With DFT (r2SCAN), we obtain for Ag₂CuAsO₄ [P1] an elastic shear modulus of 21 GPa and an E of 57 GPa.
With DFT (r2SCAN), we obtain for V₈Cr₂Co [C2/m] a V_zz at the Cr nucleus of 1.61 ×10²¹ V/m², a quadrupole asymmetry parameter for chromium of 0.05, an unsigned quadrupole coupling constant (QCC) of Cr of 5.85 MHz, a highest pure quadrupole resonance frequency of chromium of 2.92 MHz, a V_zz at the Co nucleus of 1.89 ×10²¹ V/m² and a quadrupole asymmetry parameter for cobalt of 0.55.
Calculations on C₁₃H₁₇NO₂Se [P1̄] with r²SCAN+rVV10 yield a ⟨q_Bader⟩(C) of 0.20 e, a ⟨q_Bader⟩(H) of 0.07 e, a ⟨q_Bader⟩(O) of -1.21 e, a ⟨q_Bader⟩(N) of -1.29 e and a ⟨q_Bader⟩(Se) of -0.14 e.
With DFT (r2SCAN), we obtain for HfZrPd₂Cu₂In₂ [P4̄m2] a σ_abs/V for a small spherical nanoparticle in water at λ = 400–700 nm of 16 μm²/μm³ and a σ_abs/V for a small spherical nanoparticle in water at λ = 700–1350 nm of 5.4 μm²/μm³.